- Ca2CuO2Br2 (I4/mmm): r²SCAN critical temperature for antiferromagnetic order 233 K, magnetic ordering temperature in the mean-field approximation 455 K, paramagnetic Curie–Weiss temperature -260 K, magnon bandwidth W 512 meV, max. magnon speed 160 km/s
- AsBaNa (P-62m): r2SCAN+rVV10 Vzz at the Na nucleus -0.46 ×10²¹ V/m², Na-site field-gradient asymmetry parameter 0.32, Na NQCC (absolute value) 1.17 MHz, max. NQR freq. (Na) 0.594 MHz, Vzz at the Ba nucleus 11.0 ×10²¹ V/m², Ba-site field-gradient asymmetry parameter 0.05
- Cs3AuS (Pnma): r2SCAN+rVV10 convex hull distance ΔE_hull 53 meV per atom, energy of cohesion 2.69 eV atom⁻¹, ρ 4.95 g/cm3, E_form (SOC) -0.818 eV atom⁻¹
- zinc silicate phase II, aluminum replacing silicon, growth conditions giving the lowest defect formation energy: r2SCAN with HSE06 band edges (remark: further charges may be stable) E_form (EF at midgap) 1.48 eV
- S10SbTa2 (P2_12_12): r2SCAN+D4 ρ 3.66 g/cm3, energy above the lowest-energy combination of other phases 120 meV per atom
- Ba2N8Si5 (Pmn2_1), evaluated at temperature T = 600 K: r²SCAN phonon frequency at which cumulative κ_lat reaches 50% of the total 73 cm-1, phonon frequency at which cumulative κ_lat reaches 90% of the total 545 cm-1
- Mg0.5Ni0.5PdF6 (R-3), statistically disordered mixed crystal: r2SCAN+U cell volume per atom 11.8 Å³ per atom
- Cd2HgMgSe4 (I-42m): r2SCAN+rVV10 rms displacement of Mg along c at 298 K 0.134 Å, rms thermal displacement of Mg atoms normal to the c axis at 298 K 0.135 Å, rms displacement of Hg along c at 298 K 0.176 Å, rms thermal displacement of Hg atoms normal to the c axis at 298 K 0.179 Å, rms displacement of Cd along c at 298 K 0.148 Å, rms thermal displacement of Cd atoms normal to the c axis at 298 K 0.149 Å